{"formula": "MoO3 (molybdic oxide)", "sg": "P2/c", "xc": "r²SCAN", "volume of the conventional unit cell [Å³]": 216.6, "number of formula units Z": 4}
{"formula": "Pd3Na2Se4", "sg": "Fmmm", "xc": "PBEsol", "unit-cell volume [Å³]": 794.1, "number of atoms in the cell": 36, "volume per atom [Å³]": 22.06}
{"formula": "Ru3Co3Lu2B4", "sg": "Cmmm", "xc": "MACE-MPA-0 (machine-learned potential)", "cell volume V [Å³]": 288.0, "number of formula units Z": 2, "volume per atom [Å³]": 12.00}
{"formula": "TlInSe2 (thallium indium selenide)", "sg": "Cmc21", "xc": "rev-vdW-DF2", "unit-cell volume [Å³]": 505.9, "number of formula units Z": 4}
{"formula": "Pd4TiZrHf6", "sg": "I4mm", "xc": "r²SCAN", "volume of the conventional unit cell [Å³]": 455.1, "number of atoms in the cell": 24}
{"formula": "MnAs2Se4", "sg": "C2/m", "xc": "r2SCAN+rVV10", "cell volume V [Å³]": 663.6, "number of atoms in the cell": 28}
{"formula": "Heusler SnFe2Ti", "xc": "rSCAN", "volume of the unit cell [Å³]": 215.2, "number of atoms in the cell": 16, "volume per atom [Å³]": 13.45}
{"formula": "Fe3NiN", "sg": "Pm-3m", "xc": "RPBE", "unit cell volume [Å³]": 55.38, "number of formula units Z": 1}
{"formula": "BaIBr (barium bromide iodide)", "sg": "Pnma", "xc": "r²SCAN", "volume of the conventional unit cell [Å³]": 455.4, "number of atoms in the cell": 12}
{"formula": "PdAu3", "sg": "Pmmn", "xc": "PBE", "cell volume V (8 atoms) [Å³]": 139.9}
{"formula": "RhRuHf2", "sg": "P4/mmm", "xc": "PBEsol", "cell volume V [Å³]": 66.76, "number of atoms in the cell": 4, "volume per atom [Å³]": 16.69}
{"formula": "Na5SbO5", "sg": "C2/m", "xc": "PBEsol", "unit cell volume [Å³]": 289.0, "number of atoms in the cell": 22}